{"compound": "cubic LiScPdSn", "space_group": "F-43m, No. 216", "method": "r2SCAN meta-GGA", "conduction-band density-of-states effective mass [m₀]": 4.6, "N_c at room temperature [cm^-3]": 2.5e+20, "energy distance from the lowest conduction band to the next [eV]": 1.07, "valence-band hole effective mass [m₀]": 0.37, "density of states effective mass of holes [m₀]": 2.0, "hole effective density of states (Nv) at room temperature [cm^-3]": 7.2e+19}
{"compound": "Cs2SnF6", "space_group": "P-3m1", "method": "r2SCAN meta-GGA", "conduction-band density-of-states effective mass [m₀]": 0.66, "N_c at room temperature [cm^-3]": 1.3e+19, "energy distance from the lowest conduction band to the next [eV]": 3.05, "valence-band hole effective mass [m₀]": 42, "density of states effective mass of holes [m₀]": 41, "hole effective density of states (Nv) at room temperature [cm^-3]": 6.7e+21}
{"compound": "tetragonal SrCaTi2N4", "space_group": "P4mm, No. 99", "method": "r2SCAN meta-GGA", "conduction-band density-of-states effective mass [m₀]": 1.1, "N_c at room temperature [cm^-3]": 2.9e+19, "energy distance from the lowest conduction band to the next [eV]": 1.70, "valence-band hole effective mass [m₀]": 0.58, "density of states effective mass of holes [m₀]": 1.4, "hole effective density of states (Nv) at room temperature [cm^-3]": 4e+19}
{"compound": "NaTl2VBr6", "space_group": "R-3", "method": "r2SCAN+U+rVV10", "conduction-band density-of-states effective mass [m₀]": 2.1, "N_c at room temperature [cm^-3]": 7.9e+19, "CB1–CB2 separation within the CBM spin channel [eV]": 1.42, "energy of the opposite-spin conduction band minimum above the CBM [eV]": 1.26, "valence-band hole effective mass [m₀]": 3.4, "density of states effective mass of holes [m₀]": 5.1}
{"compound": "C16H30NiO6", "space_group": "P-1", "method": "r2SCAN+rVV10", "conduction-band density-of-states effective mass [m₀]": 8.0, "N_c at room temperature [cm^-3]": 5.7e+20, "CB1–CB2 separation within the CBM spin channel [eV]": 0.02, "energy of the opposite-spin conduction band minimum above the CBM [eV]": 0.02, "density of states effective mass of holes [m₀]": 12, "hole effective density of states (Nv) at room temperature [cm^-3]": 1.1e+21}
{"compound": "orthorhombic AgGaTeSe", "space_group": "I212121, No. 24", "method": "r2SCAN+rVV10", "conduction-band density-of-states effective mass [m₀]": 0.095, "N_c at room temperature [cm^-3]": 7.3e+17, "energy distance from the lowest conduction band to the next [eV]": 1.60, "valence-band hole effective mass [m₀]": 0.58, "density of states effective mass of holes [m₀]": 0.80, "hole effective density of states (Nv) at room temperature [cm^-3]": 1.8e+19}
{"compound": "triclinic Ag2Cd3(P2O7)2", "space_group": "P-1, No. 2", "method": "r2SCAN meta-GGA", "conduction-band density-of-states effective mass [m₀]": 0.44, "N_c at room temperature [cm^-3]": 7.4e+18, "energy distance from the lowest conduction band to the next [eV]": 1.93, "valence-band hole effective mass [m₀]": 5.2, "density of states effective mass of holes [m₀]": 8.7, "hole effective density of states (Nv) at room temperature [cm^-3]": 6.5e+20}
{"compound": "Cs2MoC2O4S5", "space_group": "Pna21", "method": "r2SCAN meta-GGA", "conduction-band density-of-states effective mass [m₀]": 8.7, "N_c at room temperature [cm^-3]": 6.5e+20, "energy distance from the lowest conduction band to the next [eV]": 0.00, "valence-band hole effective mass [m₀]": 14, "density of states effective mass of holes [m₀]": 12, "hole effective density of states (Nv) at room temperature [cm^-3]": 1.1e+21}
{"compound": "monoclinic YbBeF4", "space_group": "P21/c, No. 14", "method": "r2SCAN meta-GGA", "conduction-band density-of-states effective mass [m₀]": 0.55, "N_c at room temperature [cm^-3]": 1e+19, "energy distance from the lowest conduction band to the next [eV]": 2.32, "energy separation ΔE to the next valence band [eV]": 0.00}
{"compound": "monoclinic Ba4SbAsBr2", "space_group": "P2/m, No. 10", "method": "r2SCAN+rVV10", "conduction-band density-of-states effective mass [m₀]": 0.93, "N_c at room temperature [cm^-3]": 2.3e+19, "energy distance from the lowest conduction band to the next [eV]": 0.00, "valence-band hole effective mass [m₀]": 1.3, "density of states effective mass of holes [m₀]": 2.7, "hole effective density of states (Nv) at room temperature [cm^-3]": 1.1e+20}
{"compound": "trigonal bismuth triiodide", "space_group": "P-31m, No. 162", "method": "r2SCAN+rVV10", "conduction-band density-of-states effective mass [m₀]": 0.52, "N_c at room temperature [cm^-3]": 9.4e+18, "energy distance from the lowest conduction band to the next [eV]": 0.15, "valence-band hole effective mass [m₀]": 1.7, "density of states effective mass of holes [m₀]": 4.8, "hole effective density of states (Nv) at room temperature [cm^-3]": 2.7e+20}
{"compound": "monoclinic ScWN3", "space_group": "P21/m, No. 11", "method": "r2SCAN meta-GGA", "conduction-band density-of-states effective mass [m₀]": 0.80, "N_c at room temperature [cm^-3]": 1.8e+19, "energy distance from the lowest conduction band to the next [eV]": 1.03, "valence-band hole effective mass [m₀]": 2.4, "density of states effective mass of holes [m₀]": 5.6, "hole effective density of states (Nv) at room temperature [cm^-3]": 3.3e+20}
{"compound": "rhombohedral SrCeN2", "space_group": "R-3m, No. 166", "method": "r2SCAN meta-GGA", "conduction-band density-of-states effective mass [m₀]": 9.4, "N_c at room temperature [cm^-3]": 7.3e+20, "energy distance from the lowest conduction band to the next [eV]": 0.23, "valence-band hole effective mass [m₀]": 1.1, "density of states effective mass of holes [m₀]": 3.7, "hole effective density of states (Nv) at room temperature [cm^-3]": 1.8e+20}
{"compound": "CaTi(SO4)3", "space_group": "R3c", "method": "r2SCAN meta-GGA", "conduction-band density-of-states effective mass [m₀]": 12, "N_c at room temperature [cm^-3]": 1.1e+21, "energy distance from the lowest conduction band to the next [eV]": 0.00, "valence-band hole effective mass [m₀]": 11, "density of states effective mass of holes [m₀]": 13, "hole effective density of states (Nv) at room temperature [cm^-3]": 1.1e+21}
{"compound": "triclinic Pb2CoPoO6", "space_group": "P-1, No. 2", "method": "r2SCAN+U", "conduction-band density-of-states effective mass [m₀]": 1.9, "N_c at room temperature [cm^-3]": 6.8e+19, "CB1–CB2 separation within the CBM spin channel [eV]": 0.83, "valence-band hole effective mass [m₀]": 2.1, "density of states effective mass of holes [m₀]": 3.7, "hole effective density of states (Nv) at room temperature [cm^-3]": 1.8e+20}
{"compound": "rhombohedral KIn2NpI6", "space_group": "R3, No. 146", "method": "r2SCAN+rVV10", "conduction-band density-of-states effective mass [m₀]": 18, "N_c at room temperature [cm^-3]": 1.9e+21, "CB1–CB2 separation within the CBM spin channel [eV]": 0.05, "energy of the opposite-spin conduction band minimum above the CBM [eV]": 0.78, "valence-band hole effective mass [m₀]": 1.7, "density of states effective mass of holes [m₀]": 0.85}
{"compound": "C10H9NO5S", "space_group": "P-1", "method": "r2SCAN+rVV10", "conduction-band density-of-states effective mass [m₀]": 6.6, "N_c at room temperature [cm^-3]": 4.3e+20, "energy distance from the lowest conduction band to the next [eV]": 0.04, "valence-band hole effective mass [m₀]": 22, "density of states effective mass of holes [m₀]": 16, "hole effective density of states (Nv) at room temperature [cm^-3]": 1.6e+21}
{"compound": "C3H7NO", "space_group": "P-1", "method": "r2SCAN+rVV10", "conduction-band density-of-states effective mass [m₀]": 3.1, "N_c at room temperature [cm^-3]": 1.4e+20, "energy distance from the lowest conduction band to the next [eV]": 0.15, "valence-band hole effective mass [m₀]": 4.6, "density of states effective mass of holes [m₀]": 6.1, "hole effective density of states (Nv) at room temperature [cm^-3]": 3.8e+20}
{"compound": "orthorhombic K2ZnSi4O10", "space_group": "P212121, No. 19", "method": "r2SCAN meta-GGA", "conduction-band density-of-states effective mass [m₀]": 0.50, "N_c at room temperature [cm^-3]": 9e+18, "energy distance from the lowest conduction band to the next [eV]": 0.67, "valence-band hole effective mass [m₀]": 21, "density of states effective mass of holes [m₀]": 17, "hole effective density of states (Nv) at room temperature [cm^-3]": 1.7e+21}
{"compound": "orthorhombic MgHg2Te3", "space_group": "Cmc21, No. 36", "method": "r2SCAN+rVV10", "conduction-band density-of-states effective mass [m₀]": 0.081, "N_c at room temperature [cm^-3]": 5.7e+17, "energy distance from the lowest conduction band to the next [eV]": 0.72, "valence-band hole effective mass [m₀]": 0.84, "density of states effective mass of holes [m₀]": 1.3, "hole effective density of states (Nv) at room temperature [cm^-3]": 3.5e+19}
{"compound": "monoclinic barium calcium carbonate", "space_group": "C2/c, No. 15", "method": "r2SCAN meta-GGA", "conduction-band density-of-states effective mass [m₀]": 3.9, "N_c at room temperature [cm^-3]": 1.9e+20, "energy distance from the lowest conduction band to the next [eV]": 0.19, "valence-band hole effective mass [m₀]": 2.8, "density of states effective mass of holes [m₀]": 3.6, "hole effective density of states (Nv) at room temperature [cm^-3]": 1.7e+20}
{"compound": "monoclinic Tl2CdNp3O12", "space_group": "C2/m, No. 12", "method": "r2SCAN meta-GGA", "conduction-band density-of-states effective mass [m₀]": 24, "N_c at room temperature [cm^-3]": 3e+21, "CB1–CB2 separation within the CBM spin channel [eV]": 0.00, "density of states effective mass of holes [m₀]": 20, "hole effective density of states (Nv) at room temperature [cm^-3]": 2.3e+21, "VB1–VB2 splitting in the spin channel of the VBM [eV]": 0.52}
{"compound": "orthorhombic K2MnSe2", "space_group": "Ibam, No. 72", "method": "r2SCAN+rVV10", "conduction-band density-of-states effective mass [m₀]": 0.40, "N_c at room temperature [cm^-3]": 6.4e+18, "CB1–CB2 separation within the CBM spin channel [eV]": 0.38, "valence-band hole effective mass [m₀]": 5.3, "density of states effective mass of holes [m₀]": 7.5, "hole effective density of states (Nv) at room temperature [cm^-3]": 5.1e+20}
{"compound": "Ca3SbP", "space_group": "Cmcm", "method": "r2SCAN+rVV10", "conduction-band density-of-states effective mass [m₀]": 0.53, "N_c at room temperature [cm^-3]": 9.7e+18, "energy distance from the lowest conduction band to the next [eV]": 0.87, "valence-band hole effective mass [m₀]": 0.51, "density of states effective mass of holes [m₀]": 2.8, "hole effective density of states (Nv) at room temperature [cm^-3]": 1.2e+20}